1. Ag2PbTiF8 in P2/m, No. 10: r²SCAN+SOC valence-band spin splitting Δ_v 0.00 meV, α (VB spin splitting) 0.00 eV Å, conduction-electron spin splitting 0.00 meV, spin-splitting parameter α of the conduction band 0.00 eV Å
2. La2Cu2O2TeS in P4mm, No. 99: r²SCAN+SOC valence-band spin splitting Δ_v 0.00 meV, α (VB spin splitting) 0.06 eV Å, conduction-electron spin splitting 0.00 meV
3. NaAgCu2F8 in I-4, No. 82: r²SCAN+SOC valence-band spin splitting Δ_v 2 meV, conduction-electron spin splitting 0.00 meV
4. SiAsCl in R3m, No. 160: r²SCAN+SOC valence-band spin splitting Δ_v 0.00 meV, conduction-electron spin splitting 4 meV
5. C12H18BrNO3 in P21: r²SCAN+SOC valence-band spin splitting Δ_v 11 meV, α (VB spin splitting) 0.10 eV Å, conduction-electron spin splitting 0.00 meV, spin-splitting parameter α of the conduction band 0.12 eV Å
6. Cs4Na2BiSb in P-6m2, No. 187: r²SCAN+SOC valence-band spin splitting Δ_v 0.00 meV, conduction-electron spin splitting 0.00 meV
7. CaIn2O4 in Pnma, No. 62: r²SCAN+SOC valence-band spin splitting Δ_v 0.00 meV, α (VB spin splitting) 0.00 eV Å, conduction-electron spin splitting 0.00 meV, spin-splitting parameter α of the conduction band 0.00 eV Å
8. Ra2BiTaO6 in C2/m, No. 12: r²SCAN+SOC valence-band spin splitting Δ_v 0.00 meV, α (VB spin splitting) 0.00 eV Å, conduction-electron spin splitting 0.00 meV, spin-splitting parameter α of the conduction band 0.00 eV Å
9. Li3Sc(BO3)2 in P21/c: r²SCAN+SOC valence-band spin splitting Δ_v 0.00 meV, α (VB spin splitting) 0.00 eV Å, conduction-electron spin splitting 0.00 meV, spin-splitting parameter α of the conduction band 0.00 eV Å
10. ZnInGaO4 in R3m, No. 160: r²SCAN+SOC valence-band spin splitting Δ_v 0.00 meV, conduction-electron spin splitting 0.00 meV
11. TiGeO3 in R-3, No. 148: r²SCAN+SOC valence-band spin splitting Δ_v 0.00 meV, α (VB spin splitting) 0.00 eV Å, conduction-electron spin splitting 0.00 meV, spin-splitting parameter α of the conduction band 0.00 eV Å
12. RbNbSi3O9 in P-6c2, No. 188: r²SCAN+SOC valence-band spin splitting Δ_v 0.00 meV, conduction-electron spin splitting 9 meV, spin-splitting parameter α of the conduction band 0.06 eV Å
13. Li2AgPS4 in Pmn21: r²SCAN+SOC valence-band spin splitting Δ_v 9 meV, α (VB spin splitting) 0.13 eV Å, conduction-electron spin splitting 0.00 meV
14. C6H9N3S in P-1: r²SCAN+SOC valence-band spin splitting Δ_v 0.00 meV, α (VB spin splitting) 0.00 eV Å, conduction-electron spin splitting 0.00 meV, spin-splitting parameter α of the conduction band 0.00 eV Å
15. RbScGeCl6 in P312, No. 149: r²SCAN+SOC valence-band spin splitting Δ_v 22 meV, conduction-electron spin splitting 8 meV
16. MgSn2Te4 in C2/m: r²SCAN+SOC valence-band spin splitting Δ_v 0.00 meV, α (VB spin splitting) 0.00 eV Å, conduction-electron spin splitting 0.00 meV, spin-splitting parameter α of the conduction band 0.00 eV Å